{"formula": "SrAl2TeO6", "sg": "C2/c", "xc": "DFT (r2SCAN)", "electron effective mass m* [m_0]": 2.70}
{"formula": "Na3DyTm2Te6", "sg": "#12", "xc": "r²SCAN+rVV10", "electron effective mass m* [m_0]": 0.45}
{"formula": "Ga4TeSe3", "sg": "#186", "case": "+1.5% uniaxial strain along [1-100]", "xc": "r²SCAN+D4", "electron effective mass m* [m_0]": 0.12}
{"formula": "LaGdCu2O2S2", "sg": "#99", "xc": "DFT (r2SCAN)", "electron effective mass m* [m_0]": 0.52}
{"formula": "InBiCl6", "sg": "#149", "xc": "vdW-DF-cx", "electron effective mass m* [m_0]": 0.98}
{"formula": "C20Cl14N4", "sg": "#2", "case": "at 3 GPa", "xc": "r²SCAN+D3(BJ)", "electron effective mass m* [m_0]": 1.69}
{"formula": "C10H6BrNO2", "sg": "#2", "xc": "r²SCAN+rVV10", "electron effective mass m* [m_0]": 3.70}
{"formula": "sodium yttrium bromide (Na3YBr6)", "sg": "#14", "xc": "r²SCAN+rVV10", "electron effective mass m* [m_0]": 6.00}